According to PET-OMAD-S (machine-learned potential), PdNi3Sn4 in Pm has a volume of the unit cell (8 atoms) of 134.8 Å³.
According to r2SCAN, YZn3Ni2 in Cmmm has a volume of the unit cell (Z = 2) of 180.9 Å³ and a volume per atom of 15.07 Å³.
According to r2SCAN+D3(BJ), wurtzite GaAs in P63mc has a volume of the unit cell (4 atoms) of 90.29 Å³ and a volume per atom of 22.57 Å³.
At the r2SCAN level, CoPdAu2In in P3m1 shows a volume of the unit cell of 91.22 Å³, a number of atoms in the cell of 5 and a volume per atom of 18.24 Å³.
At the PET-OMat-S (machine-learned potential) level, Y3Fe2Au in P4/mmm shows a volume of the unit cell (6 atoms) of 127.8 Å³.
At the SevenNet-l3i5 (machine-learned potential) level, CsRbO2 in C2/c shows a volume of the unit cell of 397.9 Å³ and a number of atoms in the cell of 16.
At the HISS level, TiNbCN in P21/m shows a volume of the unit cell of 81.13 Å³, a number of formula units Z of 2 and a volume per atom of 10.14 Å³.
At the MACE-MPA-0 (machine-learned potential) level, CoZnSn in Amm2 shows a volume of the unit cell (12 atoms) of 204.8 Å³.